r2SCAN predicts that Ca2AuSn in P4/mmm has a colour CIELAB (L*) of 80, a colour CIELAB (a*) of 7, a colour CIELAB (b*) of 13 and a colour CIELAB (C*) of 14.
r2SCAN predicts that Ir1 Sc2 Zr1 in Pnma, #62 has a colour CIELAB (L*) of 76, a colour CIELAB (a*) of 1, a colour CIELAB (b*) of 7 and a colour CIELAB (C*) of 7.
r2SCAN gives Ca1 Co1 Si2 in Cmcm, #63 a colour CIELAB (L*) of 71, a colour CIELAB (a*) of 6, a colour CIELAB (b*) of 4 and a colour CIELAB (C*) of 7.
r2SCAN predicts that IrCu5Al6 in Immm has a colour CIELAB (L*) of 84, a colour CIELAB (a*) of 1, a colour CIELAB (b*) of 1 and a colour CIELAB (C*) of 1.